Calculated properties

vertical PtSe2/Bi2Te3 heterostructure of monolayers | r2SCAN+rVV10 with HSE06 band edges | ΔE_c (top layer relative to the bottom layer) 0.983 eV
vertical PdS2/ZrSe2 heterostructure of monolayers | r2SCAN+rVV10 with HSE06 band edges | ΔE_c (top layer relative to the bottom layer) 0.884 eV
vertical SnS2/HfNI heterostructure of monolayers | r2SCAN+rVV10 with HSE06 band edges | ΔE_c (top layer relative to the bottom layer) -1.064 eV
vertical SiH/MoTeS heterostructure of monolayers | r2SCAN+rVV10 with HSE06 band edges | ΔE_c (top layer relative to the bottom layer) 2.11 eV
vertical Mo0.25W0.75Se2/ZrSSe heterostructure of monolayers | r2SCAN+rVV10 with HSE06 band edges | ΔE_c (top layer relative to the bottom layer) 1.29 eV
vertical PtSSe/Mo0.25W0.75Te2 heterostructure of monolayers | r2SCAN+rVV10 with HSE06 band edges | ΔE_c (top layer relative to the bottom layer) -0.262 eV
vertical MoO3/MoSe2 heterostructure of monolayers | r2SCAN+rVV10 with HSE06 band edges (remark: unreliable, as it has next to no gap) | ΔE_c (top layer relative to the bottom layer) -1.546 eV
vertical ZrSe2/PbI2 heterostructure of monolayers | r2SCAN+rVV10 with HSE06 band edges | ΔE_c (top layer relative to the bottom layer) -0.659 eV
vertical MoSSe/Mo0.25W0.75S2 heterostructure of monolayers | r2SCAN+rVV10 with HSE06 band edges | ΔE_c (top layer relative to the bottom layer) 0.245 eV